First-principles data

C2NbTa2W in P3m1; r2SCAN; unit cell volume 81.05 Å³; number of atoms in the cell 6
Ta7Ti in P2/m; r2SCAN; volume of the conventional unit cell 143.9 Å³; number of atoms in the cell 8; volume per atom 17.98 Å³